| Formula | Functional | Calculated bandgap energy [eV] |
|---|---|---|
| alpha-cadmium sulfate | HSE | 5.2 |